DFT results

Task: estimate the r2SCAN+rVV10 result for Re8Ge in #139.
Answer: mean density of states in a window of roughly ±0.2 eV centred on EF 0.660 states/eV per atom